First-principles data

1. CdInSbTe [R3m, No. 160]: r²SCAN+rVV10 minimum eigenvalue of the hole effective-mass tensor 0.28 m_e, hole effective mass in the heaviest direction 1.16 m_e, valence-band DOS effective mass 0.87 m_e, energy separation between the highest and second-highest valence bands at the VBM k-point 0.00 eV, minimum energy spacing between the highest and second-highest valence bands near the band edge 0.00 eV, absolute VBM offset between spin channels 0.00 eV